[DFT (PBE)] HfTa₃C₂O₂ (P3m1): cell volume V = 93.75 Å³, number of atoms in the cell = 8
[GFN1-xTB (tight binding)] karrooite (magnesium dititanate) (Cmcm): cell volume V (32 atoms) = 318.3 Å³, volume per atom = 9.948 Å³
[DFT (PBEsol)] TaBGe2 (P3m1): cell volume V (4 atoms) = 66.65 Å³
[r2SCAN meta-GGA] CsMnFeCl₆ (P312) (remark: not the ground state): cell volume V = 280.1 Å³, number of formula units Z = 1
[DFT-LDA] Pt₃S₂ (R32): cell volume V (hexagonal axes, Z = 3) = 245.9 Å³, volume per atom = 16.39 Å³
[r²SCAN+U] Mg₇Fe₃O₁₀ (C2/m): cell volume V (40 atoms) = 395.2 Å³, volume per atom = 9.880 Å³
[SevenNet-0 (machine-learned potential)] NaLiTa₂O₆ (R32): cell volume V (hexagonal axes) = 349.0 Å³, number of formula units Z = 3
[DFT-LDA] ordered In₀.₂₅Ga₀.₅Al₀.₂₅As (Cm): cell volume V (16 atoms) = 376.0 Å³